Formula, Symmetry, Method, Remark, Result
AlGaIn3N5, "R3m, no. 160", DFT-PBEsol, -, unit cell volume (hexagonal axes) 408.8 Å³; number of atoms in the cell 30
AlAs2Ga, "P4/mmm, no. 123", DFT-PBE, -, cell volume (4 atoms) 76.99 Å³
MgMoN2, "P6_3/mmc, no. 194", rSCAN, -, volume of the conventional unit cell (Z = 2) 76.78 Å³
Nb4Ta4W, "I4/mmm, no. 139", DFT (r2SCAN), -, cell volume V 319.3 Å³; number of atoms in the cell 18
BaNbO6ScSr, "R3, no. 146", MACE-MPA-0 (machine-learned potential), -, "cell volume V (hexagonal axes, 30 atoms) 421.5 Å³; volume per atom 14.05 Å³"
Ga4AlP3Sb2, R3m, hybrid DFT (HSE06), -, cell volume (hexagonal axes) 709.2 Å³; number of formula units Z 3; volume per atom 23.64 Å³
cobalt antimony sulfide, "P2_13, no. 198", PET-OMat-S (machine-learned potential), -, volume of the conventional unit cell (Z = 4) 198.6 Å³
HgW8, "I4/mmm, no. 139", CHGNet 0.3.0 (machine-learned potential), -, unit cell volume (18 atoms) 296.8 Å³
BaFInSi, "P4/nmm, no. 129", hybrid DFT (HSE06), -, unit-cell volume (8 atoms) 191.4 Å³
Heusler InPd2Zr, -, DFT (r2SCAN), -, unit cell volume 285.3 Å³; number of formula units Z 4
BaIrO6Sc, "P312, no. 149", MACE-MPA-0 (machine-learned potential), -, volume of the conventional unit cell (9 atoms) 146.7 Å³
ClCs2HO, "P2_1/m, no. 11", MACE-MPA-0 (machine-learned potential), -, cell volume V 298.8 Å³; number of formula units Z 2
MgCd2Se3, P-3m1, DFT (LDA), -, unit cell volume (6 atoms) 125.6 Å³; volume per atom 20.93 Å³
Sn4AtI7, Cm, DFT (LDA), -, volume of the conventional unit cell 926.6 Å³; number of formula units Z 2
O4SiSn, "Cmmm, no. 65", DFT-PBE, -, volume of the conventional unit cell 122.5 Å³; number of formula units Z 2
ErOF, R-3m, DFT-PBEsol, -, unit cell volume (hexagonal axes) 229.9 Å³; number of atoms in the cell 18
MoSi4Ti, "Amm2, no. 38", SevenNet-l3i5 (machine-learned potential), -, conventional cell volume (12 atoms) 171.0 Å³
Fe9LaZr2, "R-3m, no. 166", DFT (r2SCAN), -, cell volume V (hexagonal axes) 544.7 Å³; number of atoms in the cell 36; volume per atom 15.13 Å³
CoPd2Zn3, "P4/mmm, no. 123", DFT (r2SCAN), -, volume of the conventional unit cell 79.50 Å³; number of formula units Z 1; volume per atom 13.25 Å³
HgS6Zn5, "Pm, no. 6", DFT (r2SCAN), -, cell volume V 246.3 Å³; number of formula units Z 1
Ca2O6RuY, "C2/m, no. 12", hybrid DFT (HSE06), not the ground state, volume of the unit cell 256.9 Å³; number of formula units Z 2
Mg2O3Zn, "Cmmm, no. 65", hybrid DFT (HSE06), -, volume of the unit cell (Z = 4) 226.8 Å³
Rh2AgZn3, P4/mmm, MS2, -, cell volume 82.88 Å³; number of formula units Z 1
CaMgSc2Zn4, "R-3m, no. 166", SevenNet-0 (machine-learned potential), -, "unit cell volume (hexagonal axes, Z = 3) 478.2 Å³"
CaO6Sr5, "C2/m, no. 12", hybrid DFT (HSE06), -, cell volume V (24 atoms) 399.8 Å³
NbPtS2Se2, Cm, rev-vdW-DF2, doubtful: it relaxed to a cell whose proportions differ from the given one's by over 8%, conventional cell volume 244.9 Å³; number of formula units Z 2
zinc-blende HgSe, F-43m, DFT-PBEsol, -, conventional cell volume (8 atoms) 230.7 Å³; volume per atom 28.84 Å³
GeO4Si, "Cmmm, no. 65", RPBE, -, unit-cell volume 108.8 Å³; number of formula units Z 2
CaFeP2Ru, "I-4m2, no. 119", DFT (r2SCAN), -, unit cell volume 153.5 Å³; number of atoms in the cell 10
C3Ta2V, "P-3m1, no. 164", hybrid DFT (HSE06), -, cell volume (Z = 1) 61.67 Å³
CeHf2O6, Pmmn, r2SCAN+rVV10, -, cell volume V (Z = 2) 210.6 Å³; volume per atom 11.70 Å³
MoWZr, "Imma, no. 74", DFT (r2SCAN), -, cell volume (12 atoms) 220.3 Å³